Computed values

Ba2LaAuO6 (Fm-3m) was studied in DFT (r2SCAN), where its frequency of the uppermost O NQR line equals 2.55 MHz.
wurtzite-stannite Cu2MnSiSe4 was studied in DFT (r2SCAN), where its logarithmic volume derivative of the magnetic moment equals 0.09 and its bulk modulus of elasticity equals 66.8 GPa.
Within r2SCAN+rVV10, ZrGeSe3S (Cmc21) is found to have an elastic constant C11 of 122 GPa, an elastic constant C12 of 15.2 GPa, an elastic constant C13 of 14.9 GPa, an elastic constant C22 of 32.2 GPa, an elastic constant C23 of 16.8 GPa and an elastic constant C33 of 71.7 GPa.
defect chalcopyrite cadmium thiogallate (I-4) was studied in DFT (r2SCAN), where its energy above hull (E_hull) equals 0.0 meV/atom, its cohesive energy (E_coh) equals 3.50 eV per atom and its theoretical density equals 3.95 g/cm³. In the lab, CdGa2S4 (I-4) shows a density of 4.03 g/cm³ (defect chalcopyrite).
Within DFT (r2SCAN), Mn5GeSi2 (Amm2) is found to have a Mn 3d partial density of states at the Fermi level per eV per Mn atom of 0.39, a Ge 4s partial density of states at the Fermi level per eV per Ge atom of 0.017, a Ge 4p partial density of states at the Fermi level per eV per Ge atom of 0.14 and a Si 3p partial density of states at the Fermi level per eV per Si atom of 0.14.
Within DFT (r2SCAN), the Zr-Cu-Au compound ZrCuAu2 (Pmmn) is found to have a Zr 4d partial density of states at the Fermi level per eV per Zr atom of 1.04, a Cu 3d partial density of states at the Fermi level per eV per Cu atom of 0.075 and an Au 5d partial density of states at the Fermi level per eV per Au atom of 0.095.
Within EAM (force field), the Mo-Pt-Pd compound Mo2PtPd6 (C2/m) is found to have a bulk modulus B of 159 GPa.
the Ti-Mn-Al compound Ti3Mn2Al (P4/mmm) was studied in DFT (r2SCAN), where its bulk modulus B equals 160 GPa.
Within r2SCAN with HSE06 band edges, C incorporated on the N sublattice (C_N) in Y2ScN3 (yttrium scandium nitride) (P-3m1) (2d site at (1/3, 2/3, 0.85)) is found to have a (3+/0) CTL above the VBM of 0.20 eV, a (3+/0) CTL below the CBM of 0.79 eV, a (0/-) CTL above the VBM of 0.62 eV and a (0/-) CTL below the CBM of 0.37 eV.
Within DFT (r2SCAN), HfRhIrPt (Pmmm) is found to have a D(EF) of 0.47 per eV per atom.
Within DFT (r2SCAN), BaAgSeF (P4/nmm) is found to have a ΘD (elastic) of 231.4 K.
Within DFT (r2SCAN), ZrTiMo2N2 (Pm) is found to have a room-temperature resistivity of 36.0 uOhm cm.
Within DFT (r2SCAN), ScHf3C2Se2 (P3m1) is found to have a mean atomic volume of 15.9 A^3/atom.
the Ti-Cu-Zn compound TiCu5Zn4 (P4/mmm) was studied in DFT (r2SCAN), where its bulk modulus B equals 136 GPa.
the Fe-Au-Zn compound FeAuZn (P4/nmm) was studied in DFT-PBEsol (remark: without LO-TO splitting), where its highest optical phonon frequency at Γ equals 275 cm-1.
Within PBEsol+SOC, ScFeC2 (scandium iron carbide) (P4/nmm) is found to have a magnetic moment of 0.28 μB per atom.